Computed values

With r²SCAN, we obtain for trigonal Ga2Ir2MgSc [P-3m1, No. 164] an orbital-resolved DOS at E_F for Sc 3d (eV⁻¹ per Sc atom) of 0.30, an orbital-resolved DOS at E_F for Ir 5d (eV⁻¹ per Ir atom) of 0.24, an orbital-resolved DOS at E_F for Ga 4s (eV⁻¹ per Ga atom) of 0.036 and an orbital-resolved DOS at E_F for Ga 4p (eV⁻¹ per Ga atom) of 0.15.
Calculations on monoclinic CuPd2Ca8 [Cm, No. 8] with r²SCAN yield an orbital-resolved DOS at E_F for Ca 3d (eV⁻¹ per Ca atom) of 0.50, an orbital-resolved DOS at E_F for Pd 4d (eV⁻¹ per Pd atom) of 0.074 and an orbital-resolved DOS at E_F for Cu 3d (eV⁻¹ per Cu atom) of 0.044.